1. C₁₃H₁₆N₂O₂ (space group Cc, #9): r2SCAN+rVV10 unit cell volume (132 atoms) 1140 Å³, volume per atom 8.640 Å³
2. Na₂CuO₂ (sodium copper oxide) (space group Cmc2₁, #36): DFT-r2SCAN conventional cell volume (Z = 4) 242.6 Å³
3. GeSi₂ (space group I4₁/amd, #141): rSCAN cell volume (Z = 4) 251.3 Å³, volume per atom 20.94 Å³
4. CdZnSe₂ (cadmium zinc selenide) (space group P-4m2, #115): revPBE volume of the unit cell 108.8 Å³, number of formula units Z 1
5. KNa₄(CN₂)₂(N₃) (space group C2/m, #12): DFT-r2SCAN volume of the unit cell (28 atoms) 374.9 Å³
6. BNbO₄ (space group I4₁/amd, #141): DFT-PBEsol cell volume 212.0 Å³, number of formula units Z 4
7. Cs₂PtH₃F₃ (space group Fmm2, #42): PET-MAD-S 1.6 (machine-learned potential) unit cell volume (36 atoms) 704.4 Å³, volume per atom 19.57 Å³
8. Mg₂Zn₂SeTe₃ (space group Fmm2, #42): DFT-PBEsol unit-cell volume 921.4 Å³, number of formula units Z 4, volume per atom 28.79 Å³
9. Sn₂SeTe (space group C2/m, #12): PET-OMat-S (machine-learned potential) volume of the conventional unit cell 241.5 Å³, number of formula units Z 2
10. YReB₄ (yttrium rhenium boride) (space group Pbam, #55): DFT-r2SCAN volume of the conventional unit cell 248.4 Å³, number of atoms in the cell 24
11. CsLiZnS₂ (cesium lithium zinc sulfide) (space group C2/c, #15): DFT-r2SCAN unit cell volume (Z = 4) 469.1 Å³
12. In3NPAs (space group P3m1): DFT-PBE conventional cell volume (Z = 1) 142.6 Å³
13. Au₂CoGeS₄ (space group Pmn2₁, #31): PET-OMat-S (machine-learned potential) (remark: not the ground state; doubtful: it relaxed to a cell whose proportions differ from the given one's by over 8%) volume of the conventional unit cell (16 atoms) 365.1 Å³, volume per atom 22.82 Å³
14. HgHf₂Ti intermetallic (space group P4/mmm, #123): DFT-HSE06 unit cell volume 81.96 Å³, number of formula units Z 1, volume per atom 20.49 Å³
15. Ti₂TaMo₃ intermetallic (space group Cmmm, #65): EAM (force field) conventional cell volume (Z = 2) 198.8 Å³
16. SrSnN₂ (strontium tin nitride) (space group I-42d, #122): PBE0 unit cell volume (16 atoms) 271.2 Å³
17. SrPtZn intermetallic (space group P6₃/mmc, #194): PET-OMat-S (machine-learned potential) cell volume V (6 atoms) 145.6 Å³, volume per atom 24.26 Å³
18. ScPd2Ga4 (space group R-3m): DFT-HSE06 unit cell volume (hexagonal axes) 351.9 Å³, number of formula units Z 3
19. BaRuN₃ (barium ruthenium nitride) (space group Pmc2₁, #26): mBEEF unit cell volume (Z = 2) 189.2 Å³
20. LiNiSnO₄ (lithium nickel tin oxide) (space group Imma, #74): DFT-HSE06 volume of the conventional unit cell (28 atoms) 305.5 Å³
21. HgRhF₆ (mercury rhodium fluoride) (space group R-3, #148): PET-OMat-S (machine-learned potential) unit cell volume (hexagonal axes, 24 atoms) 359.3 Å³
22. germanium carbide (space group R-3m, #166): PET-OMat-S (machine-learned potential) cell volume (hexagonal axes, 12 atoms) 150.8 Å³
23. MgGaGe (magnesium gallium germanide) (space group P4/nmm, #129): DFT-r2SCAN volume of the conventional unit cell 114.2 Å³, number of formula units Z 2
24. Cu2HgSiTe4 (space group Pmn21): DFT-r2SCAN unit cell volume 446.6 Å³, number of atoms in the cell 16